Simulation summary

tetragonal RbNaZn2F6 (P4/mmm) by r²SCAN => minimum Zn–F interatomic distance 1.98 Å, minimum Na–F interatomic distance 2.78 Å, minimum Rb–F interatomic distance 2.86 Å
hexagonal Zr2Br3Cl3 (P-62m), for T = 300 K by r2SCAN+rVV10 => v_median of heat carriers along the axis of largest κ 3.3 km/s, median lifetime of the phonons responsible for heat conduction along the easiest heat-flow direction 3.8 ps
NiPd3Zn12 (P4/mmm) by r²SCAN => partial DOS of Ni 3d states at EF per eV and Ni atom 0.55, partial DOS of Pd 4d states at EF per eV and Pd atom 0.15, partial DOS of Zn 3d states at EF per eV and Zn atom 0.007
triclinic C8H9BrN2O4 (P-1) by r2SCAN+rVV10 => average net Bader charge per C atom 0.39 e, average net Bader charge per H atom 0.14 e, average net Bader charge per O atom -0.85 e, average net Bader charge per N atom -0.46 e, average net Bader charge per Br atom -0.04 e
orthorhombic perovskite BaTiO3(010)/monoclinic TiS3(001) heterointerface by r2SCAN+rVV10 with HSE06 band edges => valence band lineup (BaTiO3 measured from TiS3) -1.10 eV, conduction band lineup (BaTiO3 measured from TiS3) 1.33 eV
orthorhombic ScMgSn (Pnma) by r²SCAN => Sc 3d orbital occupancy per atom 1.9, band center ε_3d − EF of occupied Sc states -1.54 eV, Sn 5s orbital occupancy per atom 1.5, band center ε_5s − EF of occupied Sn states -8.06 eV, Sn 5p orbital occupancy per atom 3.9, band center ε_5p − EF of occupied Sn states -2.73 eV
Mg2PtAu (P4/mmm) by r²SCAN => hyperbolic bandwidth 0.00 eV, average interband ε₂ between 800 and 2500 nm 38
Rb4AuICl2 (P2/m) by r2SCAN+rVV10 => hull distance 45 meV atom⁻¹, cohesive energy per atom 2.99 eV/atom, theoretical density 3.86 g/cm^3, formation energy per atom including spin-orbit coupling -1.568 eV/atom
BaZr(PO4)2 (P-3m1) by r2SCAN shifted to the HSE06 gap => n(0) 1.68, high-frequency relative permittivity 2.82, optical constant n at 589 nm 1.70, Δn(λ → ∞) 0.029, optical birefringence at 589 nm 0.029, Abbe's number 50
(10-1) monoclinic Sr3Ge2As4 surface (P2_1/c), Ge-terminated, with GeAs beneath by r2SCAN+rVV10 => change in distance of the outermost Ge atoms from the slab midplane on relaxation -1.08 Å
monoclinic Pd2O3 (C2/m) by r²SCAN => heat of formation -0.50 eV/atom
(110) tetragonal Nb5Ru3 surface (P4/mmm), 9.0 Å thick film by WC => electronic DOS in a window of about ±0.2 eV centered on the Fermi energy 0.963 states/eV per atom
monoclinic InRhF6 (C2/m) by r2SCAN+rVV10 => average net Bader charge per In atom 2.22 e, average net Bader charge per Rh atom 1.71 e, average net Bader charge per F atom -0.66 e
tetragonal Mo2O5 (I-4) by r²SCAN (remark: the magnetic order is undecided) => net magnetization 0.03 μB per atom
tetragonal Hf2Ni2GaSb (I-42d), electron carriers by r2SCAN + SOC (remark: The undoped crystal's own electrons and holes change the coefficient by 10 μV/K or more up to 10¹⁸ per cm³ at 600 K and up to 10¹⁹ at 900 K, and the second set's often at heavier doping and lower temperature too. Those values hang on the gap, and on giving electrons and holes the same relaxation time. HSE06 gives these bands a gap of 0.50 eV) => peak thermoelectric power factor per relaxation time at 300 K 15 ×10¹⁰ W/(m K² s), peak thermoelectric power factor per relaxation time at 600 K 37 ×10¹⁰ W/(m K² s), peak thermoelectric power factor per relaxation time at 900 K 64 ×10¹⁰ W/(m K² s)
La5Mg2Ru3 (I213) by r²SCAN => Re εr at 633 nm wavelength 3.5, imaginary relative permittivity (2nk) at 633 nm 25
tetragonal Cs2PtZnBi2 (P-4m2) by r2SCAN+rVV10 => theoretical density 7.55 g/cm^3, decomposition energy ΔEd (compound minus competing phases) 295 meV atom⁻¹, cohesive energy per atom 2.69 eV/atom, electronic DOS g(EF) 0.55 per eV per atom
tetragonal NbAl2Mn3 (P4/mmm) by rev-vdW-DF2+SOC (remark: doubtful: the result may owe much to the strain of another method's geometry) => max. atomic spin moment ms 2.692 Bohr magnetons
Li2GaAlS4 (I-4) by r²SCAN => asymmetry parameter of the electric field gradient at S 0.89, S quadrupolar coupling constant CQ (absolute value) 14.9 MHz, highest nuclear quadrupole resonance frequency of sulfur 8.39 MHz
rhombohedral Y4Ru2Zn (R-3m), 99Ru Mössbauer spectroscopy by r²SCAN => isomer shift (IS) at the Ru site relative to Ru metal 0.19 mm/s, Ru quadrupole coupling constant 0.02 mm/s, main component Vzz of the EFG tensor at Ru 0.22 ×10²¹ V/m², asymmetry parameter of the electric field gradient at Ru 0.00
tetragonal Y3In (P4/mmm) by PET-OMat-S (machine-learned potential) => bulk modulus B0 44 GPa
Tl2Cr2SnS6 (P-31m) by r²SCAN => main component Vzz of the EFG tensor at Sn 2.50 ×10²¹ V/m², asymmetry parameter of the electric field gradient at Sn 0.24, main component Vzz of the EFG tensor at S 4.49 ×10²¹ V/m², asymmetry parameter of the electric field gradient at S 0.48, S quadrupolar coupling constant CQ (absolute value) 7.53 MHz, highest nuclear quadrupole resonance frequency of sulfur 3.91 MHz
hexagonal Zr2Zn2GaAl (P-6m2) by HSEsol => electronic DOS in a window of about ±0.2 eV centered on the Fermi energy 0.332 states/eV per atom
orthorhombic Zr4Sn (Imma) by r²SCAN => DOS at the Fermi level 0.88 per eV per atom